Calculations on LuNbO4 [C2/m] with r2SCAN yield a nearest-neighbour Nb–O distance of 1.81 Å and a nearest-neighbour Lu–O distance of 2.13 Å.

Calculations on inverse Heusler Mn2NiAl with r2SCAN yield a nearest-neighbour Mn–Al distance of 2.56 Å, a shortest Mn–Mn distance of 2.56 Å and a nearest-neighbour Mn–Ni distance of 2.56 Å.